First-principles data

## Cd2V2O7 in #12
r²SCAN results
modulus of rigidity (G): 30.0 GPa
tensile modulus: 81.4 GPa
Poisson's ratio: 0.36
theoretical density: 4.71 g/cm3
bulk modulus −V(∂P/∂V): 92.0 GPa
universal anisotropy index A^U: 0.81